Computed values

CuPdF4 in C2/m
functional: r²SCAN
conventional cell volume: 153.2 Å³
number of formula units Z: 2

HfV$_2$O$_6$ in Pbcn, orthorhombic
functional: r2SCAN+U
unit cell volume: 363.6 Å³
number of atoms in the cell: 36

TiNbV$_2$N$_4$ in P3m1, trigonal
functional: r²SCAN
conventional cell volume: 87.69 Å³
number of atoms in the cell: 8
volume per atom: 10.96 Å³

ZrNF in Fmmm, orthorhombic
functional: r2SCAN+rVV10
unit cell volume: 325.0 Å³
number of formula units Z: 8
volume per atom: 13.54 Å³

ScNiRhGe$_3$ in I4/mmm, tetragonal
functional: r²SCAN
unit cell volume (Z = 4): 388.6 Å³

Pd$_2$CuSn in P$\bar{6}$m2, hexagonal
functional: RPBE
conventional cell volume (Z = 1): 76.26 Å³

NiOsSb$_4$ in P2$_1$, monoclinic
functional: r²SCAN
conventional cell volume (12 atoms): 260.2 Å³
volume per atom: 21.68 Å³

Ca$_2$CdBi$_2$ in Cmc2$_1$, orthorhombic
functional: r²SCAN
cell volume (20 atoms): 629.6 Å³

Li$_2$AuGe in F$\bar{4}$3m, cubic
functional: GGA-PBEsol
unit cell volume (Z = 4): 232.0 Å³

YAuCuSi$_2$ in I$\bar{4}$m2, tetragonal
functional: PET-OMAD-S (machine-learned potential)
unit-cell volume (10 atoms): 165.9 Å³
volume per atom: 16.59 Å³

CsRbH2Cl4 in I422
functional: r²SCAN
unit-cell volume: 455.5 Å³
number of formula units Z: 2
volume per atom: 28.47 Å³

In$_2$Al$_4$AsP$_5$ in Cm, monoclinic
functional: r2SCAN+rVV10
conventional cell volume (Z = 2): 535.4 Å³

CaAgI$_2$Br in C2, monoclinic
functional: r2SCAN+D3(BJ)
unit-cell volume: 661.7 Å³
number of atoms in the cell: 20

Cs$_2$Tl$_3$Cl$_5$ in C2/m, monoclinic
functional: r²SCAN
unit-cell volume (Z = 2): 744.5 Å³

CdPbAs$_2$ in Aem2, orthorhombic
functional: LDA
unit cell volume: 907.0 Å³
number of atoms in the cell: 32

P$_2$O$_3$F$_4$ in Cmcm, orthorhombic
functional: HSE06+D3
volume of the conventional unit cell (36 atoms): 550.4 Å³

ordered NiIn$_{1.25}$Ga$_{0.75}$ in P$\bar{4}$3m, cubic
functional: GGA-PBEsol
volume of the unit cell (12 atoms): 211.0 Å³

Cu$_2$HgSnS$_2$Te$_2$ in C2, monoclinic
functional: r²SCAN
cell volume V (Z = 2): 408.4 Å³

ordered Si$_{0.5}$Sn$_{0.5}$ in P$\bar{3}$m1, trigonal
functional: revPBE
volume of the unit cell: 112.5 Å³
number of atoms in the cell: 4

B2 PdAl in Pm$\bar{3}$m, cubic
functional: HSE
unit cell volume (Z = 1): 28.44 Å³
volume per atom: 14.22 Å³

HInO$_2$ in Pmn2$_1$, orthorhombic
functional: LDA
cell volume V: 76.84 Å³
number of formula units Z: 2

Cs2MnSe4 in I-42d
functional: r²SCAN
volume of the conventional unit cell (28 atoms): 1015 Å³

TiN in Pm$\bar{3}$m, cubic
functional: optPBE-vdW
unit cell volume (6 atoms): 70.83 Å³

Ca$_4$Ag$_4$Cd in I4/mmm, tetragonal
functional: r²SCAN
unit-cell volume: 489.8 Å³
number of atoms in the cell: 18
volume per atom: 27.21 Å³